At the r²SCAN level, La2PdAu3Al4 (P-4m2) shows a mean Bader basin volume (La) of 22.2 Å³, a mean Bader basin volume (Pd) of 25.3 Å³, a mean Bader basin volume (Au) of 32.8 Å³ and a mean Bader basin volume (Al) of 9.2 Å³.
According to r2SCAN+rVV10, La4Bi2Te (I-42d) has an elongation of the equilibrium shape of 1, a flatness of the equilibrium shape of 1.027, a share of the equilibrium shape on its main form of face of 16 %, a mean surface energy of the equilibrium shape of 0.95 J/m², a formation energy of a 5 nm particle of -1.026 eV per atom and a sphericity of the equilibrium shape of 0.98.
According to r²SCAN, ZnGaAlSe4 (I-4) has a bulk over shear modulus of 1.68, a longitudinal sound speed of 4.19 km/s, a transverse sound speed of 2.41 km/s, a mean sound speed of 2.68 km/s, a Debye temperature of 277 K and a minimum lattice thermal conductivity of 0.60 W/(m K).
At the HSE level, CaNi2O4 (C2/c) shows a calculated least direct gap of 2.64 eV.
According to r²SCAN, N on O's site next to N on O's site in HfSiO4 (I41/amd) has a transition level above valence band (+2/+1) of 1.22 eV, a transition level above valence band (+1/0) of 1.71 eV and a transition level above valence band (0/-2) of 2.52 eV.
At the r2SCAN+U level, Ni5O8 (R-3m) shows a bulk modulus of 131 GPa.
According to HSE, C15H13NO5S (P-1) has a calculated least direct gap of 2.47 eV and a calculated band gap with spin-orbit coupling of 2.35 eV.
According to HSE, Sr2LaWO6 (C2/m) has an electronic permittivity of 4.29, a refractive index of 2.07, a birefringence of 0.068, a reflectance below the gap of 0.122 and an electronic polarisability of 18.8 Å³ per formula unit.